Simulation summary

Within rSCAN, Al4NbZr [F-43m] is found to have a unit cell volume of 398.4 Å³ and a number of atoms in the cell of 24.
As6O4Se5 [Pmn21] was studied in r2SCAN+rVV10, where its unit-cell volume equals 693.0 Å³ and its number of atoms in the cell equals 30.
Within DFT-PBEsol, Fe2Pt5Ni [I4/mmm] is found to have a cell volume (Z = 2) of 221.2 Å³ and a volume per atom of 13.83 Å³.
HfSc3C3 [I4_132] was studied in DFT (LDA), where its unit cell volume (Z = 8) equals 786.2 Å³.
Ga2AlN3 [Imm2] was studied in DFT-PBEsol, where its unit cell volume equals 132.8 Å³, its number of atoms in the cell equals 12 and its volume per atom equals 11.07 Å³.
Within DFT-PBE, WLi2O4 [R-3] is found to have a unit cell volume (hexagonal axes, 126 atoms) of 1782 Å³.
Within DFT-r2SCAN, Sn2Al3PtMg3 [P-62m] is found to have a volume of the unit cell of 179.2 Å³, a number of formula units Z of 1 and a volume per atom of 19.91 Å³.
MoNbTaP3 [Cm] was studied in DFT-PBEsol, where its unit cell volume (12 atoms) equals 180.6 Å³.
WO2 [Pbcn] was studied in DFT-PBEsol, where its unit cell volume equals 130.7 Å³ and its number of atoms in the cell equals 12.
Within MS1, Mg4CaGe3 [P4/mmm] is found to have a volume of the conventional unit cell of 176.4 Å³ and a number of atoms in the cell of 8.
In2IrLa6 [P-62m] was studied in DFT-r2SCAN, where its unit cell volume equals 289.1 Å³ and its number of atoms in the cell equals 9.
Within DFT-PBEsol, Au2RhY [I4/mmm] is found to have a unit cell volume of 141.3 Å³, a number of formula units Z of 2 and a volume per atom of 17.66 Å³.